First-principles data

Pd$_8$In$_2$Se [Immm]
functional: r2SCAN
ħω_p: 3.99 eV
Fermi velocity v$_F$ (rms): 5.00 ×10⁵ m/s
ρλ: 16.3 ×10⁻¹⁶ Ω m²
minimum plasma energy ħω_p: 3.32 eV
plasma frequency along the direction where it is highest: 4.80 eV
ρ × λ (best axis): 10.8 ×10⁻¹⁶ Ω m²

BaSrAg2Se2F2 [P4mm], at 300 K
functional: r2SCAN
50% thermal conductivity accumulation frequency at 100 nm grain size: 70 cm⁻¹
90% thermal conductivity accumulation frequency at 100 nm grain size: 251 cm⁻¹

Ta$_2$Nb$_4$Mo [P$\bar{1}$]
functional: r2SCAN
remark: metallic, and in good metals electrons carry most of the heat
Pugh's ratio B/G: 4.99
compressional wave velocity: 4.68 km/s
shear-wave speed c$_s$: 1.86 km/s
Debye velocity: 2.11 km/s
θ$_D$: 241 K
minimal lattice thermal conductivity (k$_{min}$): 0.69 W m⁻¹ K⁻¹

FrPbCO$_3$F [P$\bar{6}$m2]
functional: N12-SX
theoretical E$_g$^dir: 5.207 eV

Ba$_3$V$_2$O$_8$(0001)/TlAgTe(001) stack
functional: r2SCAN+rVV10
interfacial work of separation: 0.454 J/m²
shortest nearest-neighbor distance across the interface: 2.49 Å
interface dipole: -1.86 eV

NaTlF4 [P3121]
functional: r2SCAN
electron–LO-phonon coupling constant α$_e$: 3.62
polaron binding energy E$_{pol}$ (electron): 163 meV
electron effective mass including polaronic renormalisation: 1.3 m_e
averaged LO-phonon energy E$_{LO}$: 43 meV

tantalum-oxygen glass (28.6 at.% Ta and 71.4 at.% O), point defect V$_{O}$, mean of the individual site values
functional: HSE06
remark: this method failed its lab check; a learned potential made the glass
ε(+1/+2) − E$_v$: 4.36 eV
E$_c$ − ε(+1/+2): 0.53 eV
ε(0/+1) − E$_v$: 4.22 eV
E$_c$ − ε(0/+1): 0.66 eV
ε(-1/0) − E$_v$: 4.65 eV
E$_c$ − ε(-1/0): 0.23 eV

AuInS$_2$ [P4$_2$/m]
functional: HSE06
theoretical electronic band gap: 3.82 eV

Zn$_2$NiV$_3$O$_8$ [C2]
functional: r2SCAN+U
G: 59.9 GPa
modulus of elasticity: 162 GPa
transverse contraction ratio: 0.35
D$_{calc}$: 5.33 g/cm³
bulk modulus −V(∂P/∂V): 185 GPa
Ranganathan–Ostoja-Starzewski anisotropy index: 0.57

Mg$_2$NiNb$_2$O$_8$ [C2/c]
functional: r2SCAN+U
average second-order on-site IFC of Mg atoms: 186 N/m
average second-order on-site IFC of Ni atoms: 169 N/m
average second-order on-site IFC of Nb atoms: 541 N/m
average second-order on-site IFC of O atoms: 227 N/m

MnPt5Cu2 [I4/mmm]
functional: r2SCAN
μ_Mn: 4.08 μ_B
μ_Cu: 0.06 μ_B

La$_6$SnTe$_5$ [C2/m]
functional: r2SCAN+rVV10
N(E$_F$): 0.53 per eV per atom

Al$_2$CS [P$\bar{4}$m2], at p = 3 GPa
functional: M11
theoretical E$_g$^dir: 7.200 eV

PbMn$_2$I$_6$ [C2/m]
functional: rVV10
maximum atom-resolved spin moment: 4.531 μ_B

ScGaTe$_3$ [Pnma]
functional: HSE06
theoretical smallest direct gap: 1.31 eV
theoretical band gap including spin-orbit coupling: 1.04 eV
theoretical spin-orbit-corrected direct band-gap energy: 1.04 eV

Ge$_5$Si$_2$ [Cm], neutral point defect V$_{Si}$ (site 1 of 4), 42 atoms per supercell
functional: HSE06
theoretical largest eigenvalue gap in the neighborhood of the Fermi level: 0.304 eV
theoretical HOMO-LUMO energy gap ΔE$_{HL}$: 0.000 eV